First-principles data

Formula	Space group	Method	Result
C16H14O6Zn	P21	r2SCAN+rVV10	number of 2p electrons per oxygen atom in filled states 4.8; mean energy of the filled oxygen 2p states measured from the valence band edge -4.35 eV
Na3AsS4	P-421c	r2SCAN shifted to the HSE06 gap	static index of refraction (electronic only) 2.10; optical permittivity ε_opt 4.40; n at 589 nm 2.19; optical birefringence (λ → ∞) 0.013; birefringence at 589 nm 0.016; lowest photon energy with direct absorption coefficient α_dir ≥ 1 μm⁻¹ 3.62 eV